DFT results

Compound & Space group & Functional & Remark & Total spin moment [μB/formula unit] \\
\hline
monoclinic Cd2MnI5Cl & Cm, no. 8 & DFT-LDA & another spin order may be lower & 5.00 \\
rhombohedral Eu3Pd7C2 & R-3m, no. 166 & PBE+U & another spin order may be lower & 21.20 \\
rhombohedral Mn2FeRuO6 & R-3, no. 148 & r2SCAN+U & - & 2.0 \\
tetragonal BaMn2SbAs & I4mm, no. 107 & DFT (r2SCAN) & not the ground state; doubtful: it relaxed to a cell whose proportions differ from the given one's by over 8% & 9.24 \\
orthorhombic Y2RuRhGa2 & Pmn2_1, no. 31 & DFT (PBE) & - & 0.00 \\
eta-Mo6Fe6C & - & DFT (r2SCAN) & - & 13.74 \\
cubic Mg3ZnN & Pm-3m, no. 221 & DFT (r2SCAN) & - & 0.00 \\
Ba2Mg3Ag2 & C2/m & DFT (r2SCAN) & - & 0.34 \\
tetragonal Sc9Hf2Zr & P4/mmm, no. 123 & DFT (r2SCAN) & - & 0.05 \\
orthorhombic AgHgSI & Pmma, no. 51 & HSE06+D3 & - & 0.00 \\
orthorhombic Mg3(BO3)2 & Pnnm, no. 58 & DFT (r2SCAN) & - & 0.00 \\
rhombohedral Hf2NSe2 & R-3m, no. 166 & vdW-DF-cx & - & 0.00 \\
cubic Ti6Co7Al17 & Fm-3m, no. 225 & DFT (r2SCAN) & - & 0.00 \\
trigonal Fe2Al4O9 & P-3c1, no. 165 & hybrid DFT (HSE06) & - & 0.00 \\
monoclinic GeCN2 & P2/c, no. 13 & DFT (r2SCAN) & - & 0.00 \\
Rh2In2Sn & P3m1 & DFT (r2SCAN) & - & 0.00 \\